First-principles data

With r2SCAN, we obtain for Sc2Sb (P4/nmm, tetragonal) a volume of the unit cell (6 atoms) of 139.0 Å³.
Calculations on RbAu3Cd5 (Cmcm, orthorhombic) with r2SCAN yield a volume of the unit cell (Z = 4) of 907.2 Å³.
Calculations on Mn2FeCo (Pmm2, orthorhombic) with LDA (remark: doubtful) yield a volume of the unit cell (Z = 1) of 39.16 Å³.
Calculations on Ag2CoSnS4 (I-42m, tetragonal) with PET-OMat-S (machine-learned potential) yield a volume of the unit cell of 365.0 Å³ and a number of formula units Z of 2.
With optB86b-vdW, we obtain for Y2ZnGeO6 (R3) a volume of the unit cell (hexagonal axes) of 345.9 Å³ and a number of formula units Z of 3.
With r2SCAN, we obtain for NaAgI2 (R-3m) a volume of the unit cell (hexagonal axes, Z = 3) of 373.9 Å³ and a volume per atom of 31.16 Å³.
Calculations on ScPb2TaO6 (Pmm2) with SevenNet-l3i5 (machine-learned potential) yield a volume of the unit cell of 141.5 Å³, a number of atoms in the cell of 10 and a volume per atom of 14.15 Å³.
With r2SCAN, we obtain for barium monoferrite (BaFe2S4) (I4/m, tetragonal) a volume of the unit cell of 321.4 Å³ and a number of atoms in the cell of 14.